alpha-Zn3(PO4)2 (space group C2/c), electrons
functional: r2SCAN + SOC
Seebeck coefficient S at T = 600 K and doping concentration 1e+18 cm⁻³: -482 μV/K
Seebeck coefficient S at T = 600 K and doping concentration 1e+19 cm⁻³: -287 μV/K
Seebeck coefficient S at T = 600 K and doping concentration 1e+20 cm⁻³: -117 μV/K

SrNbVO6 (space group P3), electrons
functional: r2SCAN + SOC
remark: The electrons are so heavy that they may hop rather than move in bands, which the calculation assumes
Seebeck coefficient S at T = 600 K and doping concentration 1e+18 cm⁻³: -868 μV/K
Seebeck coefficient S at T = 600 K and doping concentration 1e+19 cm⁻³: -670 μV/K
Seebeck coefficient S at T = 600 K and doping concentration 1e+20 cm⁻³: -471 μV/K
Seebeck coefficient S at T = 600 K and doping concentration 1e+21 cm⁻³: -272 μV/K

Cd1 Hg1 Se1 Te1 (space group R3m), conduction electrons
functional: HSE06 + SOC
Seebeck coefficient S at T = 600 K and doping concentration 1e+18 cm⁻³: -122 μV/K
Seebeck coefficient S at T = 600 K and doping concentration 1e+19 cm⁻³: -86 μV/K

Ba4 Hf1 O12 Ti3 (space group I4mm), mobile holes (h⁺)
functional: HSE06 + SOC
Seebeck coefficient S at T = 600 K and doping concentration 1e+18 cm⁻³: 730 μV/K
Seebeck coefficient S at T = 600 K and doping concentration 1e+19 cm⁻³: 532 μV/K
Seebeck coefficient S at T = 600 K and doping concentration 1e+20 cm⁻³: 336 μV/K
Seebeck coefficient S at T = 600 K and doping concentration 1e+21 cm⁻³: 158 μV/K

Ag2 Hg1 S3 Sn1 Te1 (space group Cm), mobile holes (h⁺)
functional: HSE06 + SOC
Seebeck coefficient S at T = 600 K and doping concentration 1e+18 cm⁻³: 647 μV/K
Seebeck coefficient S at T = 600 K and doping concentration 1e+19 cm⁻³: 463 μV/K
Seebeck coefficient S at T = 600 K and doping concentration 1e+20 cm⁻³: 268 μV/K
Seebeck coefficient S at T = 600 K and doping concentration 1e+21 cm⁻³: 95 μV/K

Ba3GeO4 (space group Pmn21), electrons
functional: HSE06 + SOC
Seebeck coefficient S at T = 600 K and doping concentration 1e+18 cm⁻³: -705 μV/K
Seebeck coefficient S at T = 600 K and doping concentration 1e+19 cm⁻³: -507 μV/K
Seebeck coefficient S at T = 600 K and doping concentration 1e+20 cm⁻³: -313 μV/K
Seebeck coefficient S at T = 600 K and doping concentration 1e+21 cm⁻³: -144 μV/K

RbSr2Nb3O10 (space group P4/mmm), electrons
functional: HSE06 + SOC
Seebeck coefficient S at T = 600 K and doping concentration 1e+18 cm⁻³: -491 μV/K
Seebeck coefficient S at T = 600 K and doping concentration 1e+19 cm⁻³: -293 μV/K
Seebeck coefficient S at T = 600 K and doping concentration 1e+20 cm⁻³: -101 μV/K

La2 O4 Sr1 (space group Cmcm), conduction electrons
functional: HSE06 + SOC
Seebeck coefficient S at T = 600 K and doping concentration 1e+18 cm⁻³: -566 μV/K
Seebeck coefficient S at T = 600 K and doping concentration 1e+19 cm⁻³: -369 μV/K
Seebeck coefficient S at T = 600 K and doping concentration 1e+20 cm⁻³: -181 μV/K
Seebeck coefficient S at T = 600 K and doping concentration 1e+21 cm⁻³: -54 μV/K

half-Heusler CaAuBi, mobile holes (h⁺)
functional: r2SCAN + SOC
remark: The undoped crystal's own electrons and holes change the coefficient by 10 μV/K or more up to 10²⁰ per cm³ at 300 K, up to 10²⁰ at 600 K and up to 10²⁰ at 900 K, and the second set's often at heavier doping and lower temperature too. Those values, of which some even have their sign reversed, hang on the overlap, and on giving electrons and holes the same relaxation time. r2SCAN can close a real gap. HSE06 gives these bands no gap
Seebeck coefficient S at T = 600 K and doping concentration 1e+18 cm⁻³: -56 μV/K
Seebeck coefficient S at T = 600 K and doping concentration 1e+19 cm⁻³: -56 μV/K
Seebeck coefficient S at T = 600 K and doping concentration 1e+20 cm⁻³: -56 μV/K
Seebeck coefficient S at T = 600 K and doping concentration 1e+21 cm⁻³: 25 μV/K

Be(H2PO2)2 (space group P41212), holes
functional: r2SCAN + SOC
Seebeck coefficient S at T = 600 K and doping concentration 1e+18 cm⁻³: 761 μV/K
Seebeck coefficient S at T = 600 K and doping concentration 1e+19 cm⁻³: 562 μV/K
Seebeck coefficient S at T = 600 K and doping concentration 1e+20 cm⁻³: 364 μV/K
Seebeck coefficient S at T = 600 K and doping concentration 1e+21 cm⁻³: 169 μV/K

La2 Li1 O6 V1 (space group P-1), mobile holes (h⁺)
functional: HSE06 + SOC
Seebeck coefficient S at T = 600 K and doping concentration 1e+18 cm⁻³: 788 μV/K
Seebeck coefficient S at T = 600 K and doping concentration 1e+19 cm⁻³: 590 μV/K
Seebeck coefficient S at T = 600 K and doping concentration 1e+20 cm⁻³: 392 μV/K
Seebeck coefficient S at T = 600 K and doping concentration 1e+21 cm⁻³: 196 μV/K

LiC5H3O2N4·2H2O (space group P1), electrons
functional: r2SCAN + SOC
Seebeck coefficient S at T = 600 K and doping concentration 1e+18 cm⁻³: -706 μV/K
Seebeck coefficient S at T = 600 K and doping concentration 1e+19 cm⁻³: -507 μV/K
Seebeck coefficient S at T = 600 K and doping concentration 1e+20 cm⁻³: -310 μV/K
Seebeck coefficient S at T = 600 K and doping concentration 1e+21 cm⁻³: -122 μV/K

ordered ZnTe0.25Se0.75 (space group R3m), mobile holes (h⁺)
functional: HSE06 + SOC
Seebeck coefficient S at T = 600 K and doping concentration 1e+18 cm⁻³: 476 μV/K
Seebeck coefficient S at T = 600 K and doping concentration 1e+19 cm⁻³: 278 μV/K
Seebeck coefficient S at T = 600 K and doping concentration 1e+20 cm⁻³: 93 μV/K

Ca5 Si3 (space group I4/mcm), conduction electrons
functional: r2SCAN + SOC
remark: The undoped crystal's own electrons and holes change the coefficient by 10 μV/K or more up to 10²⁰ per cm³ at 300 K, up to 10²⁰ at 600 K and up to 10²¹ at 900 K, and the second set's often at heavier doping and lower temperature too. Those values, of which some even have their sign reversed, hang on the overlap, and on giving electrons and holes the same relaxation time. r2SCAN can close a real gap. HSE06 gives these bands no gap
Seebeck coefficient S at T = 600 K and doping concentration 1e+18 cm⁻³: -18 μV/K
Seebeck coefficient S at T = 600 K and doping concentration 1e+19 cm⁻³: -19 μV/K
Seebeck coefficient S at T = 600 K and doping concentration 1e+20 cm⁻³: -26 μV/K
Seebeck coefficient S at T = 600 K and doping concentration 1e+21 cm⁻³: -48 μV/K

Bi1 O6 Re2 (space group C2/c), mobile holes (h⁺)
functional: r2SCAN + SOC
remark: The undoped crystal's own electrons and holes change the coefficient by 10 μV/K or more up to 10²¹ per cm³ at 300 K, up to 10²¹ at 600 K and up to 10²¹ at 900 K, and the second set's often at heavier doping and lower temperature too. Those values, of which some even have their sign reversed, hang on the overlap, and on giving electrons and holes the same relaxation time. r2SCAN can close a real gap. HSE06 gives these bands no gap
Seebeck coefficient S at T = 600 K and doping concentration 1e+18 cm⁻³: -14 μV/K
Seebeck coefficient S at T = 600 K and doping concentration 1e+19 cm⁻³: -14 μV/K
Seebeck coefficient S at T = 600 K and doping concentration 1e+20 cm⁻³: -15 μV/K
Seebeck coefficient S at T = 600 K and doping concentration 1e+21 cm⁻³: -21 μV/K

B1 O4 V1 (space group I-4), mobile holes (h⁺)
functional: HSE06 + SOC
Seebeck coefficient S at T = 600 K and doping concentration 1e+18 cm⁻³: 851 μV/K
Seebeck coefficient S at T = 600 K and doping concentration 1e+19 cm⁻³: 653 μV/K
Seebeck coefficient S at T = 600 K and doping concentration 1e+20 cm⁻³: 455 μV/K
Seebeck coefficient S at T = 600 K and doping concentration 1e+21 cm⁻³: 259 μV/K